La2TaNbO8 (C2); SevenNet-l3i5 (machine-learned potential); E_form -3.18 eV per atom